DFT results

Q: What does PBEsol0 give for RbLiGeF6 (P312, #149) (+2% isotropic strain within the (11-20) plane)?
A: The threshold energy for strong absorption (10 per micrometer) is 10.01 eV, the R at 589 nm is 2.041 %, the refractive index at 589 nm is 1.333, the extinction coefficient k at 589 nm is 0.000, the refractive index at 193 nm is 1.379 and the extinction coefficient k at 193 nm is 0.000.

Q: What does DFT-HSE06 give for Li2HgSnS2Te2 (Fmm2, #42)?
A: The threshold energy for strong absorption (10 per micrometer) is 2.660 eV, the R at 589 nm is 24.06 %, the refractive index at 589 nm is 2.908, the extinction coefficient k at 589 nm is 0.213, the refractive index at 193 nm is 2.192 and the extinction coefficient k at 193 nm is 1.522.

Q: What does r2SCAN-L give for PbB2O4 (Cccm, #66)?
A: The threshold energy for strong absorption (10 per micrometer) is 3.370 eV, the R at 589 nm is 12.31 %, the refractive index at 589 nm is 2.081, the extinction coefficient k at 589 nm is 0.000, the refractive index at 193 nm is 2.361 and the extinction coefficient k at 193 nm is 1.030.

Q: What does MVS give for AgZn2GaO4 (Fmm2)?
A: The threshold energy for strong absorption (10 per micrometer) is 3.169 eV, the R at 589 nm is 12.23 %, the refractive index at 589 nm is 2.038, the extinction coefficient k at 589 nm is 0.241, the refractive index at 193 nm is 2.014 and the extinction coefficient k at 193 nm is 0.546.

Task: estimate the DFT-HSE06 result for coesite (SiO2) (-2% isotropic strain within the (100) plane).
Answer: threshold energy for strong absorption (10 per micrometer) 9.470 eV, R at 589 nm 4.738 %, refractive index at 589 nm 1.556, extinction coefficient k at 589 nm 0.000, refractive index at 193 nm 1.655 and extinction coefficient k at 193 nm 0.000
In the lab, unstrained SiO2 (coesite, monoclinic, C2/c) shows a refractive index of 1.599 (at 589 nm).

Q: What does DFT-PBEsol give for MgLu2HfO6 (R3, #146)?
A: The threshold energy for strong absorption (10 per micrometer) is 5.067 eV, the R at 589 nm is 13.41 %, the refractive index at 589 nm is 2.156, the extinction coefficient k at 589 nm is 0.000, the refractive index at 193 nm is 2.408 and the extinction coefficient k at 193 nm is 0.910.